First-principles data

Cd4B6O13 in I-43m
functional: r²SCAN shifted to the HSE06 gap
refractive index at long wavelengths: 1.76
electronic permittivity: 3.08
refractive index at 589 nm: 1.78
Abbe number: 45
onset of direct absorption at 1 per μm: 4.73 eV
calculated onset above band gap: 0.53 eV

CaCu4S3 in Cmcm
functional: r²SCAN shifted to the HSE06 gap
refractive index at long wavelengths: 2.94
electronic permittivity: 8.64
refractive index at 589 nm: 3.17
birefringence at long wavelengths: 0.275
birefringence at 589 nm: 0.157
onset of direct absorption at 1 per μm: 1.45 eV

TlAmMo2O8 in P4/nnc
functional: r²SCAN shifted to the HSE06 gap
refractive index at long wavelengths: 2.01
electronic permittivity: 4.05
refractive index at 589 nm: 2.05
birefringence at long wavelengths: 0.030
birefringence at 589 nm: 0.034
Abbe number: 33

SrLaS2F in P4/nmm
functional: r²SCAN shifted to the HSE06 gap
refractive index at long wavelengths: 2.18
electronic permittivity: 4.75
refractive index at 589 nm: 2.27
birefringence at long wavelengths: 0.094
birefringence at 589 nm: 0.131
onset of direct absorption at 1 per μm: 2.87 eV

La2AlN3 in C2/c
functional: r²SCAN shifted to the HSE06 gap
refractive index at long wavelengths: 2.60
electronic permittivity: 6.77
refractive index at 589 nm: 2.78
birefringence at long wavelengths: 0.098
birefringence at 589 nm: 0.139
onset of direct absorption at 1 per μm: 2.80 eV

KCa2NpO6 in R3
functional: r²SCAN shifted to the HSE06 gap
refractive index at long wavelengths: 1.92
electronic permittivity: 3.69
refractive index at 589 nm: 1.98
birefringence at long wavelengths: 0.023
birefringence at 589 nm: 0.025
Abbe number: 21

LaPrNd2O4Se3 in Amm2
functional: r²SCAN shifted to the HSE06 gap
refractive index at long wavelengths: 2.63
electronic permittivity: 6.94
refractive index at 589 nm: 3.22
birefringence at long wavelengths: 1.023
birefringence at 589 nm: 2.171
onset of direct absorption at 1 per μm: 2.31 eV

CaFeSi4O10 in P4/ncc
functional: r²SCAN+U shifted to the HSE06 gap
refractive index at long wavelengths: 1.62
electronic permittivity: 2.61
refractive index at 589 nm: 1.63
birefringence at long wavelengths: 0.010
birefringence at 589 nm: 0.012
Abbe number: 58

Er(OH)2Cl in P21/m
functional: r²SCAN+rVV10 shifted to the HSE06 gap
refractive index at long wavelengths: 1.80
electronic permittivity: 3.26
refractive index at 589 nm: 1.83
birefringence at long wavelengths: 0.066
birefringence at 589 nm: 0.069
Abbe number: 56

C14H9BrN2 in P21
functional: r²SCAN+rVV10 shifted to the HSE06 gap
refractive index at long wavelengths: 1.98
electronic permittivity: 3.91
refractive index at 589 nm: 2.11
birefringence at long wavelengths: 0.086
birefringence at 589 nm: 0.172
Abbe number: 8.2

KNaPbF6 in P-31c
functional: r²SCAN shifted to the HSE06 gap
refractive index at long wavelengths: 1.42
electronic permittivity: 2.03
refractive index at 589 nm: 1.44
birefringence at long wavelengths: 0.017
birefringence at 589 nm: 0.018
Abbe number: 48

LaGaIrO6 in P-31c
functional: r²SCAN shifted to the HSE06 gap
refractive index at long wavelengths: 2.45
electronic permittivity: 5.99
refractive index at 589 nm: 3.24
birefringence at long wavelengths: 0.174
birefringence at 589 nm: 0.862
onset of direct absorption at 1 per μm: 2.05 eV

Cd2P2Se6 in R-3
functional: r²SCAN+rVV10 shifted to the HSE06 gap
refractive index at long wavelengths: 2.70
electronic permittivity: 7.31
refractive index at 589 nm: 2.94
birefringence at long wavelengths: 0.319
birefringence at 589 nm: 0.414
onset of direct absorption at 1 per μm: 2.76 eV

Ag2HgSiSe3S in Cm
functional: r²SCAN+rVV10 shifted to the HSE06 gap
refractive index at long wavelengths: 2.76
electronic permittivity: 7.62
refractive index at 589 nm: 3.10
birefringence at long wavelengths: 0.191
birefringence at 589 nm: 0.310
onset of direct absorption at 1 per μm: 1.36 eV

K3ReO2(CN)4 in P-1
functional: r²SCAN shifted to the HSE06 gap
refractive index at long wavelengths: 1.71
electronic permittivity: 2.93
refractive index at 589 nm: 1.75
birefringence at long wavelengths: 0.120
birefringence at 589 nm: 0.152
Abbe number: 26

Ca2RhNbO6 in P21/c
functional: r²SCAN shifted to the HSE06 gap
refractive index at long wavelengths: 2.34
electronic permittivity: 5.47
refractive index at 589 nm: 2.46
birefringence at long wavelengths: 0.038
birefringence at 589 nm: 0.051
onset of direct absorption at 1 per μm: 2.87 eV

ThHfN2Se in P21/m
functional: r²SCAN shifted to the HSE06 gap
refractive index at long wavelengths: 2.54
electronic permittivity: 6.45
refractive index at 589 nm: 2.68
birefringence at long wavelengths: 0.134
birefringence at 589 nm: 0.159
Abbe number: 14

CoFe(PO4)2 in P1
functional: r²SCAN+U shifted to the HSE06 gap
refractive index at long wavelengths: 2.08
electronic permittivity: 4.33
refractive index at 589 nm: 2.15
birefringence at long wavelengths: 0.059
birefringence at 589 nm: 0.505
onset of direct absorption at 1 per μm: 1.80 eV

CsHg2MnBr8 in P-1
functional: r²SCAN+U+rVV10 shifted to the HSE06 gap
refractive index at long wavelengths: 2.20
electronic permittivity: 4.85
refractive index at 589 nm: 2.20
birefringence at long wavelengths: 0.205
birefringence at 589 nm: 1.044
onset of direct absorption at 1 per μm: 1.49 eV

NaHf2N3 in Cmcm
functional: r²SCAN shifted to the HSE06 gap
refractive index at long wavelengths: 2.49
electronic permittivity: 6.18
refractive index at 589 nm: 2.59
birefringence at long wavelengths: 0.066
birefringence at 589 nm: 0.367
onset of direct absorption at 1 per μm: 1.64 eV

BiInV2O8 in P-3m1
functional: r²SCAN shifted to the HSE06 gap + spin-orbit coupling
refractive index at long wavelengths: 2.09
electronic permittivity: 4.38
refractive index at 589 nm: 2.17
birefringence at long wavelengths: 0.100
birefringence at 589 nm: 0.088
Abbe number: 19

C9H12BrNO3S in P-1
functional: r²SCAN+rVV10 shifted to the HSE06 gap
refractive index at long wavelengths: 1.69
electronic permittivity: 2.84
refractive index at 589 nm: 1.70
birefringence at long wavelengths: 0.059
birefringence at 589 nm: 0.065
Abbe number: 53

Cs2Sc2US6 in C2/m
functional: r²SCAN+rVV10 shifted to the HSE06 gap
refractive index at long wavelengths: 2.13
electronic permittivity: 4.55
refractive index at 589 nm: 2.23
birefringence at long wavelengths: 0.157
birefringence at 589 nm: 0.212
onset of direct absorption at 1 per μm: 2.63 eV

CaMoSiO5 in C2/c
functional: r²SCAN+U shifted to the HSE06 gap
refractive index at long wavelengths: 2.21
electronic permittivity: 4.87
refractive index at 589 nm: 1.57
birefringence at long wavelengths: 0.784
birefringence at 589 nm: 0.871
onset of direct absorption at 1 per μm: 1.53 eV

InGaAl2S6 in C2/c
functional: r²SCAN shifted to the HSE06 gap
refractive index at long wavelengths: 2.29
electronic permittivity: 5.23
refractive index at 589 nm: 2.41
birefringence at long wavelengths: 0.137
birefringence at 589 nm: 0.152
onset of direct absorption at 1 per μm: 2.78 eV

Pb2Cu(PO4)2 in C2/m
functional: r²SCAN shifted to the HSE06 gap
refractive index at long wavelengths: 1.81
electronic permittivity: 3.27
refractive index at 589 nm: 1.84
birefringence at long wavelengths: 0.065
birefringence at 589 nm: 0.084
Abbe number: 36

Gd2GeO5 in P21/c
functional: r²SCAN shifted to the HSE06 gap
refractive index at long wavelengths: 1.92
electronic permittivity: 3.67
refractive index at 589 nm: 1.94
birefringence at long wavelengths: 0.028
birefringence at 589 nm: 0.030
Abbe number: 46
measured: refractive index = 1.941

C6H10O3 in P32
functional: r²SCAN+rVV10 shifted to the HSE06 gap
refractive index at long wavelengths: 1.57
electronic permittivity: 2.45
refractive index at 589 nm: 1.58
birefringence at long wavelengths: 0.049
birefringence at 589 nm: 0.052
Abbe number: 67

K2CaCd2S4 in C2/m
functional: r²SCAN+rVV10 shifted to the HSE06 gap
refractive index at long wavelengths: 2.11
electronic permittivity: 4.43
refractive index at 589 nm: 2.20
birefringence at long wavelengths: 0.054
birefringence at 589 nm: 0.063
onset of direct absorption at 1 per μm: 2.98 eV

C6H9BrN2O6P2 in P-1
functional: r²SCAN+rVV10 shifted to the HSE06 gap
refractive index at long wavelengths: 1.72
electronic permittivity: 2.96
refractive index at 589 nm: 1.76
birefringence at long wavelengths: 0.327
birefringence at 589 nm: 0.381
Abbe number: 22

SrCaPo2 in R-3m
functional: r²SCAN shifted to the HSE06 gap + spin-orbit coupling
refractive index at long wavelengths: 2.68
electronic permittivity: 7.18
refractive index at 589 nm: 3.27
birefringence at long wavelengths: 0.004
birefringence at 589 nm: 0.012
onset of direct absorption at 1 per μm: 1.76 eV

MgRh2Se4 in Fd-3m
functional: r²SCAN shifted to the HSE06 gap
refractive index at long wavelengths: 3.28
electronic permittivity: 10.7
refractive index at 589 nm: 4.37
onset of direct absorption at 1 per μm: 1.81 eV
calculated onset above band gap: 0.24 eV
onset of direct absorption at 10 per μm: 2.11 eV